First-principles data

| Compound | Space group | Theory | Result |
|---|---|---|---|
| B$_{2}$NP | Cm | GFN1-xTB (tight binding) | unit cell volume (Z = 6) 212.7 Å³ |
| Ga$_{4}$Zr$_{8}$B$_{3}$C | R$\bar{3}$m | PET-OMAD-S (machine-learned potential) | unit cell volume (hexagonal axes) 821.9 Å³; number of formula units Z 3 |
| KP$_{8}$ | P1 | r2SCAN meta-GGA | unit cell volume 497.5 Å³; number of atoms in the cell 18; volume per atom 27.64 Å³ |
| ScHf4C6 | I4/mmm | r2SCAN meta-GGA | unit cell volume 272.6 Å³; number of atoms in the cell 22 |
| Zr$_{3}$Hf$_{6}$N | Cmc2$_{1}$ | r2SCAN+rVV10 | unit cell volume (40 atoms) 823.6 Å³; volume per atom 20.59 Å³ |
| Hf4BP3 | Pm-3m | r2SCAN meta-GGA | unit cell volume 135.2 Å³; number of atoms in the cell 8 |
| Al$_{5}$Ni$_{4}$Ta | P4/mmm | PET-OMat-S (machine-learned potential) | unit cell volume (Z = 1) 129.5 Å³ |
| Ir$_{2}$RhTa$_{3}$ | P4/mmm | r2SCAN meta-GGA | unit cell volume 94.56 Å³; number of formula units Z 1 |